Simulation summary

Y3ZrNi8 in R3m; r2SCAN meta-GGA; volume of the unit cell (hexagonal axes): 529.6 Å³; number of atoms in the cell: 36